First-principles data

formula  space group  functional  result
Lu3AlO  Pm-3m, no. 221  r²SCAN  volume of the unit cell 96.47 Å³; number of formula units Z 1
B3N2P  Imm2, no. 44  AM05  unit cell volume 91.52 Å³; number of formula units Z 2; volume per atom 7.627 Å³
Ca4Au2O  P21/m, no. 11  r²SCAN  unit cell volume 367.6 Å³; number of formula units Z 2; volume per atom 26.26 Å³
LuS  F-43m, no. 216  PBEsol  unit cell volume (Z = 4) 204.3 Å³
Mg3B2N4  P-3m1  r²SCAN  volume of the conventional unit cell 106.7 Å³; number of formula units Z 1; volume per atom 11.86 Å³
Fe23O25  P-1, no. 2  r2SCAN+U  unit-cell volume (Z = 1) 496.3 Å³; volume per atom 10.34 Å³
TiAl3-type Pd3In  -  HSE06  cell volume (Z = 2) 128.2 Å³; volume per atom 16.03 Å³
In5AsSb4  I-4m2  PET-MAD-S 1.6 (machine-learned potential)  unit cell volume 671.2 Å³; number of formula units Z 2; volume per atom 33.56 Å³
SrZn2F6  P-31m, no. 162  WC  volume of the unit cell (9 atoms) 127.9 Å³
rock-salt PbSe  Fm-3m, no. 225  r2SCAN+rVV10  unit cell volume (8 atoms) 231.8 Å³; volume per atom 28.97 Å³
orthorhombic InS  -  r²SCAN  unit-cell volume (Z = 4) 198.7 Å³
In2GaSb3  P3m1  PET-OMat-S (machine-learned potential)  unit cell volume (Z = 1) 206.5 Å³
CeSi2  I41/amd, no. 141  r²SCAN  cell volume V (Z = 4) 244.0 Å³; volume per atom 20.33 Å³
ScAlB2N4  Pm, no. 6  LDA  unit cell volume 68.30 Å³; number of formula units Z 1
rock-salt SnS  Fm-3m, no. 225  r²SCAN  unit cell volume 195.8 Å³; number of atoms in the cell 8
TmPt2Al  Fm-3m  PBE  unit cell volume (16 atoms) 283.4 Å³
SrMgPd2Cd  I-4m2, no. 119  HSE06  unit cell volume 227.4 Å³; number of atoms in the cell 10
LaRu2IrBe2  Cmmm  r²SCAN  cell volume 180.8 Å³; number of atoms in the cell 12
Ta3V7Ge6  P-62m, no. 189  SevenNet-0 (machine-learned potential)  volume of the conventional unit cell (Z = 1) 237.4 Å³
MgZn5GeO8  Immm, no. 71  MACE-MPA-0 (machine-learned potential)  cell volume 320.7 Å³; number of atoms in the cell 30; volume per atom 10.69 Å³
zircon (ZrSiO4)  -  LDA  cell volume V (Z = 4) 256.0 Å³
TiNbO4  Cmmm, no. 65  PET-OMat-S (machine-learned potential)  unit-cell volume (12 atoms) 138.0 Å³
Ti2Si  P-62m, no. 189  OFR2  cell volume V 139.2 Å³; number of atoms in the cell 9
Pt7Co4  P-1, no. 2  EAM (force field)  unit cell volume (11 atoms) 148.1 Å³; volume per atom 13.46 Å³
Cd2SnGeAs4  I-42m, no. 121  r2SCAN+rVV10  conventional cell volume (16 atoms) 422.7 Å³; volume per atom 26.42 Å³
Ti25Pd27Sn26  R3, no. 146  r²SCAN  unit cell volume (hexagonal axes, 234 atoms) 4598 Å³; volume per atom 19.65 Å³
ZnRu(NH3)4(NO)(OH)Cl4  Cmc21  r2SCAN+rVV10  volume of the conventional unit cell 1163 Å³; number of formula units Z 4; volume per atom 11.18 Å³
Ag2MgSnSe4  P-42m  r²SCAN  unit cell volume (Z = 1) 219.0 Å³; volume per atom 27.38 Å³
BaIn2Se4  I422, no. 97  HSE06  conventional cell volume 447.2 Å³; number of atoms in the cell 14
Pd9Cd2In  P-3m1, no. 164  r²SCAN  unit cell volume 190.8 Å³; number of formula units Z 1
YbNiC2  Amm2, no. 38  MACE-MPA-0 (machine-learned potential)  unit cell volume 97.57 Å³; number of formula units Z 2
GeCN2  P63/mmc, no. 194  r²SCAN  unit cell volume (8 atoms) 107.7 Å³